Task: estimate the PBEsol result for Co6Pd (I4/mmm, No. 139).
Answer: unit-cell volume (Z = 2) 155.2 Å³

Task: estimate the r2SCAN result for AuIn2 (I4/mcm, No. 140).
Answer: unit-cell volume 266.7 Å³, number of formula units Z 4 and volume per atom 22.22 Å³

Q: What does PBEsol give for BrCl2CsCu (Cmcm, No. 63)?
A: The unit-cell volume is 539.2 Å³ and the number of formula units Z is 4.

Q: What does PBE give for TaMo (Cmmm)?
A: The unit-cell volume (4 atoms) is 67.56 Å³.

Task: estimate the HSEsol result for Ag3In4O8 (R-3m, No. 166).
Answer: unit-cell volume (hexagonal axes) 683.5 Å³, number of atoms in the cell 45 and volume per atom 15.19 Å³

Q: What does HSE06+D3 give for chalcopyrite ZnSiAs2 (I-42d)?
A: The unit-cell volume (Z = 4) is 332.8 Å³.

Q: What does RPBE give for SiSn3 (P3m1, No. 156)?
A: The unit-cell volume is 132.1 Å³ and the number of formula units Z is 1.

Q: What does PBE give for GaSi (I-4m2, No. 119)?
A: The unit-cell volume is 69.68 Å³ and the number of formula units Z is 2.

Q: What does PBEsol give for Mg2LaBiO6 (R-3)?
A: The unit-cell volume (hexagonal axes, Z = 3) is 412.3 Å³.

Task: estimate the LDA result for InMg2Pd (F-43m, No. 216).
Answer: unit-cell volume 277.1 Å³ and number of formula units Z 4

Task: estimate the r2SCAN result for Be2CdS2Se (Imm2, No. 44).
Answer: unit-cell volume 219.7 Å³ and number of atoms in the cell 12

Q: What does PBE give for BC2Co7Zn5 (Pmma, No. 51)?
A: The unit-cell volume is 312.6 Å³ and the number of formula units Z is 2.

Q: What does HSE06 give for Cd3Ga3S2Sb3Se (Cm, No. 8)?
A: The unit-cell volume is 667.7 Å³ and the number of formula units Z is 2.

Q: What does HSE12 give for Al2Au2CuHf2Zn (P-4m2, No. 115)?
A: The unit-cell volume (8 atoms) is 134.7 Å³.

Q: What does PBE give for rutile TiO2 (P42/mnm)?
A: The unit-cell volume (Z = 2) is 63.95 Å³.

Q: What does r2SCAN give for AlIn4P4Sb (P1)?
A: The unit-cell volume is 262.1 Å³, the number of formula units Z is 1 and the volume per atom is 26.21 Å³.

Task: estimate the r2SCAN result for BaCa3Ge2 (Pmc2_1, No. 26).
Answer: unit-cell volume 369.7 Å³ and number of atoms in the cell 12

Q: What does PET-OMat-S (machine-learned potential) give for GeO2 (P6_3/mmc, No. 194)?
A: The unit-cell volume (Z = 4) is 254.8 Å³.

Q: What does r2SCAN give for GeKSb (R3m, No. 160)?
A: The unit-cell volume (hexagonal axes) is 289.2 Å³ and the number of atoms in the cell is 9.

Task: estimate the r2SCAN result for Ba3Nb32VO56 (P1).
Answer: unit-cell volume (92 atoms) 1152 Å³

Q: What does Stillinger-Weber (force field) give for Cd3S2Te3Zn2 (Imm2, No. 44)?
A: The unit-cell volume is 556.9 Å³, the number of atoms in the cell is 20 and the volume per atom is 27.84 Å³.

Task: estimate the PBEsol result for N6TaW5 (P3m1, No. 156).
Answer: unit-cell volume 140.9 Å³, number of atoms in the cell 12 and volume per atom 11.74 Å³

Q: What does r2SCAN give for Co3Ir (P2/c, No. 13)?
A: The unit-cell volume is 188.6 Å³ and the number of formula units Z is 4.

Q: What does r2SCAN give for LiAgIn2 (F-43m)?
A: The unit-cell volume is 324.6 Å³, the number of formula units Z is 4 and the volume per atom is 20.29 Å³.

Q: What does PBEsol give for W3TiV2C6 (P3m1)?
A: The unit-cell volume is 116.4 Å³ and the number of formula units Z is 1.

Q: What does PBE+D3 give for B1 MgO?
A: The unit-cell volume (Z = 4) is 75.92 Å³ and the volume per atom is 9.490 Å³.

Q: What does r2SCAN give for MnSi2 (P4/mmm, No. 123)?
A: The unit-cell volume (Z = 1) is 38.37 Å³.

Q: What does r2SCAN give for Co23Ni3 (P-43m, No. 215)?
A: The unit-cell volume is 568.4 Å³ and the number of formula units Z is 2.

Task: estimate the r2SCAN result for pyrite-type Se2Zn.
Answer: unit-cell volume (12 atoms) 250.9 Å³ and volume per atom 20.91 Å³

Task: estimate the SevenNet-l3i5 (machine-learned potential) result for LaO3Y (P2/m, No. 10).
Answer: unit-cell volume 153.4 Å³ and number of atoms in the cell 10

Q: What does BLYP give for Al2NP (P3m1, No. 156)?
A: The unit-cell volume is 128.3 Å³ and the number of formula units Z is 2.

Q: What does r2SCAN give for H3ISr2 (P-3m1, No. 164)?
A: The unit-cell volume is 119.3 Å³ and the number of atoms in the cell is 6.